Calculated properties

Task: estimate the r2SCAN result for TaPd12Sn3 (space group Im-3m).
Answer: unit cell volume (Z = 2) 506.2 Å³ and volume per atom 15.82 Å³

Q: What does HSE06 give for ScCu4Cd (space group F-43m)?
A: The unit cell volume is 353.6 Å³, the number of formula units Z is 4 and the volume per atom is 14.73 Å³.